Simulation summary

We ran r²SCAN on Tl2SnF6 (space group P-3m1) and found that its 50 K vibrational entropy is 75.6 J/(mol K), its 100 K vibrational entropy is 152.1 J/(mol K), its 200 K vibrational entropy is 261.0 J/(mol K), its 298 K vibrational entropy is 336.6 J/(mol K), its 600 K vibrational entropy is 483.3 J/(mol K) and its 1000 K vibrational entropy is 594.9 J/(mol K).
When MgTiO3 (space group C2/m) is calculated with r²SCAN, the lowest Γ-point phonon frequency excluding acoustic modes (imaginary reported as negative) is 112.8 cm⁻¹, the orientation-averaged linear thermal expansion coefficient αL(300 K) is 6.443 10⁻⁶/K, the thermodynamic Grüneisen parameter γth at room temperature is 0.920, the constant-pressure heat capacity at room temperature is 91.40 J/(mol K) and the standard entropy at 298.15 K is 82.15 J/(mol K). In the lab, MgTiO3 (R-3) shows a linear thermal expansion coefficient of 9.2 10⁻⁶/K (313 to 673 K, commercial dielectric ceramic grade). In the lab, MgTiO3 (geikielite, R-3) shows a heat capacity of 91.9 J/(mol K) (298.15 K). In the lab, MgTiO3 (geikielite, rhombohedral, R-3) shows a standard entropy of 17.82 cal/(mol K) (298 K).
We ran r²SCAN on Sc2MnPt3Si4 (space group P-4m2) and found that its formation energy relative to the convex hull is 19 meV/atom, its energy of cohesion is 5.66 eV per atom, its total DOS at the Fermi energy is 0.34 per eV per atom, its γ_bare is 8.0 mJ/(mol K²), its ρ is 8.73 g/cc and its formation enthalpy with spin-orbit coupling is -0.956 eV per atom.
We ran r²SCAN on Y2Fe4RhB4 (space group Fmmm) and found that its formation energy relative to the convex hull is 72 meV/atom, its energy of cohesion is 5.60 eV per atom, its total DOS at the Fermi energy is 0.38 per eV per atom, its γ_bare is 10.0 mJ/(mol K²) and its ρ is 6.81 g/cc.
We ran r²SCAN on CrRh2Ir (space group Amm2) and found that its formation energy relative to the convex hull is 27 meV/atom, its energy of cohesion is 5.53 eV per atom, its total DOS at the Fermi energy is 0.94 per eV per atom, its γ_bare is 8.84 mJ/(mol K²), its ρ is 13.77 g/cc and its formation enthalpy with spin-orbit coupling is -0.163 eV per atom.
When Zn3In2F8 (space group C2/m) is calculated with r2SCAN+rVV10, the 50 K vibrational entropy is 57 J/(mol K), the 100 K vibrational entropy is 142 J/(mol K), the 200 K vibrational entropy is 290 J/(mol K), the 298 K vibrational entropy is 399 J/(mol K), the 600 K vibrational entropy is 612 J/(mol K) and the 1000 K vibrational entropy is 775 J/(mol K).
We ran r²SCAN on YbGa4 (space group C2/m) and found that its heat capacity at 50 K and constant volume is 56.0 J/(mol K), its heat capacity at 100 K and constant volume is 93.0 J/(mol K), its heat capacity at 200 K and constant volume is 114.5 J/(mol K), its heat capacity at 298 K and constant volume is 120.0 J/(mol K), its heat capacity at 600 K and constant volume is 123.5 J/(mol K) and its heat capacity at 1000 K and constant volume is 124.5 J/(mol K).
We ran r²SCAN on MnAl2 (space group Fd-3m) and found that its formation energy relative to the convex hull is 73 meV/atom, its energy of cohesion is 3.66 eV per atom, its total DOS at the Fermi energy is 0.43 per eV per atom, its γ_bare is 3.03 mJ/(mol K²) and its ρ is 4.09 g/cc.
When Ti8Al4CO3 (space group P-3m1) is calculated with r²SCAN, the formation energy relative to the convex hull is 73 meV/atom, the energy of cohesion is 5.63 eV per atom, the total DOS at the Fermi energy is 0.55 per eV per atom, the γ_bare is 21.0 mJ/(mol K²) and the ρ is 4.37 g/cc.
We ran r²SCAN on CaAu5In2 (space group Immm) and found that its formation energy relative to the convex hull is 58 meV/atom, its energy of cohesion is 3.40 eV per atom, its total DOS at the Fermi energy is 0.31 per eV per atom, its γ_bare is 5.92 mJ/(mol K²), its ρ is 11.97 g/cc and its formation enthalpy with spin-orbit coupling is -0.402 eV per atom.
When Sr2Zn5In (space group Cmcm) is calculated with r²SCAN, the formation energy relative to the convex hull is 56 meV/atom, the energy of cohesion is 1.95 eV per atom, the total DOS at the Fermi energy is 0.54 per eV per atom, the γ_bare is 10.16 mJ/(mol K²) and the ρ is 5.66 g/cc.
When Pd3S2 (space group R32) is calculated with PBEsol+DMFT, the γel is 4.765 mJ/(mol K²).
We ran PBEsol+DMFT on Ni7Pb (space group Fm-3m) and found that its γel is 91.28 mJ/(mol K²).
When CaLaMgAl (space group F-43m) is calculated with r²SCAN, the formation energy relative to the convex hull is 45 meV/atom, the energy of cohesion is 3.07 eV per atom, the total DOS at the Fermi energy is 0.41 per eV per atom, the γ_bare is 3.92 mJ/(mol K²) and the ρ is 3.35 g/cc.
When Zr4GeTe5 (space group C2/m) is calculated with r2SCAN+rVV10, the formation energy relative to the convex hull is 30 meV/atom, the energy of cohesion is 5.07 eV per atom, the total DOS at the Fermi energy is 0.40 per eV per atom, the γ_bare is 9.4 mJ/(mol K²), the ρ is 6.52 g/cc and the formation enthalpy with spin-orbit coupling is -1.019 eV per atom.
When Y5Ru2Rh (space group I4/mcm) is calculated with r²SCAN, the formation energy relative to the convex hull is 42 meV/atom, the energy of cohesion is 5.25 eV per atom, the total DOS at the Fermi energy is 0.53 per eV per atom, the γ_bare is 10.00 mJ/(mol K²) and the ρ is 6.56 g/cc.